DFT results

[r²SCAN] Mn2FeSi (space group No. 216): magnetization M = 0.50 μ_B/atom
[r²SCAN] AgZn2GaSe4 (space group No. 121): energy above hull (E_hull) = 9 meV atom⁻¹, E_coh per atom = 3.03 eV atom⁻¹, volumetric mass density = 5.45 g/cc
[r²SCAN+rVV10] P63/mmc BN(0001) on I-42d AgInTe2(001): work of separation = 0.156 J/m², minimum distance across the interface d_min = 3.51 Å, interfacial dipole shift = -0.133 eV
[r²SCAN] U4PSe3 (space group No. 10): volume per atom = 24.6 Å3/atom
[r²SCAN] Sc2Ti3Sn4 (space group No. 14): bulk resistivity times mean free path along the axis where the product is largest = 41.3 ×10⁻¹⁶ Ω m², degree of spin polarization of the current = 10 %
[r²SCAN] Ca2PdP3 (space group No. 69): bulk resistivity times mean free path along the axis where the product is largest = 80.0 ×10⁻¹⁶ Ω m²
[HSE] ScIrGa2 (space group No. 63), P = 4.5 GPa: theoretical band gap E_g = 0.00 eV
[r²SCAN] (112) LaPt2ZnSi surface (space group No. 129), top layer Si, then Pt: workfunction = 3.74 eV
[r²SCAN+U+rVV10] NaFe2I2Br6 (space group P-1): energy separation to the next valence band of the same spin = 0.34 eV
[r²SCAN] (110) Tb2TiAl9 surface (space group No. 123): surface energy per unit area = 1.33 J/m²
[AM05] SrPt2Zn4 (space group No. 136), neutral vacant platinum site, supercell size: 28 atoms, reference: pure elements (remark: doubtful: it includes the strain energy of another functional's geometry): formation energy E_f = 2.01 eV
[GGA-PBEsol] KTlSc4Te8 (space group No. 12): volumetric mass density = 5.16 g/cc, E_compound − E_competing phases = 53 meV atom⁻¹, DOS at the Fermi level = 0.27 per eV per atom
[PET-OMAD-S (machine-learned potential)] CdAgBi (space group P63mc): wavenumber of the lowest-lying optical phonon at the Brillouin zone centre (negative if imaginary) = 39.39 cm⁻¹
[DD-RSH-CAM] AgAlSTe (space group I212121): theoretical band gap E_g = 2.25 eV
[r²SCAN+U] V4O9 (space group C2/m): rigidity modulus = 36.5 GPa, Young's modulus E = 89.9 GPa, Poisson ratio = 0.23, volumetric mass density = 3.29 g/cc, bulk modulus (K) = 45.5 GPa, Ranganathan–Ostoja-Starzewski anisotropy index = 1.4; vs measured: V4O9 (orthorhombic, Pnma): density = 3.77 g/cm³ (X-ray density)
[r²SCAN] Y2IrPd (space group No. 123), 193Ir nuclear gamma resonance (NGR) spectrum: isomer shift (IS) at the Ir site relative to Ir metal = 1.78 mm/s
[r²SCAN] MoCoB (space group No. 62): plasma frequency ω_p = 1.9 eV, root mean square electron velocity on the Fermi surface = 0.26 ×10⁶ m/s, total density of states at E_F (spin up + spin down) = 0.20 per eV per atom, electron–phonon coupling constant λ = 0.12, transport EPC parameter = 0.13, phonon energy ħω where cumulative λ_tr(ω) reaches λ_tr/2 = 29 meV
[r²SCAN] Ba2Rh12Si7 (space group No. 174): mean atoms-in-molecules (AIM) basin volume for Ba = 21.0 Å3, mean atoms-in-molecules (AIM) basin volume for Rh = 17.2 Å3, mean atoms-in-molecules (AIM) basin volume for Si = 11.2 Å3
[r²SCAN+U] V0.5Mn0.5O2 (space group No. 136), disordered solid solution: ΔE_f = -2.16 eV atom⁻¹
[HSE] Si (space group Fd-3m), Ge migration by the vacancy mechanism, diamond-cubic, on Si's site, paired with a vacancy of Si, charge 0: E_m (3D) = 0.60 eV, highest TS energy among impurity hops = 0.40 eV
[LDA] AgIn2AsS2 (space group No. 119), P = 1 GPa: volume per atom = 24.1 Å3/atom
[r²SCAN+U] CaFe2F10 (space group No. 7): magnetization M = 0.00 μ_B/atom
[r²SCAN+rVV10] Zn3AsIBr2 (space group Pm): energy above hull (E_hull) = 2 meV atom⁻¹, E_coh per atom = 2.44 eV atom⁻¹, volumetric mass density = 4.67 g/cc, DFT+SOC formation energy = -0.645 eV atom⁻¹
[r²SCAN+rVV10 with HSE06 band edges] vanadium nitride (100) (Fm-3m)/cesium hexachloroplatinate (100) (Fm-3m) (remark: this method failed a lab check: a barrier's change between two metals on one substrate): n-type barrier height = 0.614 eV, p-type barrier height = 2.54 eV